NaBi2S3F in P21/m was studied in B3PW91, where its energy at which optical absorption first reaches 10 per micrometre equals 3.287 eV, its reflectance at 589 nm equals 26.19 %, its refractive index at a wavelength of 589 nm equals 3.097, its extinction coefficient k at 589 nm equals 0.000, its refractive index at a wavelength of 193 nm equals 1.402 and its extinction coefficient k at 193 nm equals 2.477.
Within r2SCAN, BaSi(PO4)2 in C2/m (at 300 K) is found to have an ω at 50% κ_ph accumulation of 124 cm-1 and an ω at 90% κ_ph accumulation of 444 cm-1.
γ-InSe in R3m was studied in r2SCAN+rVV10 and r2SCAN (remark: signs depend on the cell's orientation), where its piezoelectric constant e15 equals 0.04 C/m2, its piezoelectric constant e22 equals -0.02 C/m2, its piezoelectric constant e31 equals 0.02 C/m2 and its piezoelectric constant e33 equals 0.00 C/m2.
Interstitial O in monoclinic AlNbO4 in C2/m was studied in HSE06, where its trap level E_t − E_v (1+/2+) equals 0.75 eV, its trap depth E_c − E_t (1+/2+) equals 4.37 eV, its trap level E_t − E_v (0/1+) equals 1.92 eV, its donor ionization energy (0/1+) equals 3.20 eV, its trap level E_t − E_v (2-/0) equals 3.03 eV and its trap depth E_c − E_t (2-/0) equals 2.09 eV.
BiAsTe in Pnma (on the lattice of BiAsSe) was studied in v2-sregTM, where its electronic density of states near the Fermi level (within about 0.4 eV) equals 0.138 states/eV per atom.
Within r2SCAN+SOC, the yttrium scandium nitride YScN2 in P4/mmm, No. 123 (remark: The undoped crystal's own electrons and holes change the coefficient by 10 μV/K or more up to 10¹⁹ per cm³ at 600 K and up to 10¹⁹ at 900 K, and the second set's often at heavier doping and lower temperature too. Those values, of which some even have their sign reversed, hang on the gap, and on giving electrons and holes the same relaxation time. r2SCAN usually makes a gap too narrow. HSE06 gives these bands a gap of 0.97 eV) is found to have an intrinsic carrier concentration at 300 K of 5.8e+15 cm⁻³, an intrinsic carrier concentration at 600 K of 1e+18 cm⁻³ and an intrinsic carrier concentration at 900 K of 7.6e+18 cm⁻³.
The zinc-vacancy pair (ZnAl–VAl) in sapphire (Al2O3) was studied in r2SCAN (remark: Zn_Al–v_Al(-4) may not be converged; Zn_Al–v_Al can rearrange into a lower defect), where its trap level E_t − E_v (4-/3-) equals 2.04 eV.
Within r2SCAN, Zr5Si2Se2 in Cmce, No. 64 is found to have an optical absorption per unit volume of a small spherical particle in water between 400 and 700 nm of 17 μm²/μm³ and an optical absorption per unit volume of a small spherical particle in water between 700 and 1350 nm of 5.3 μm²/μm³.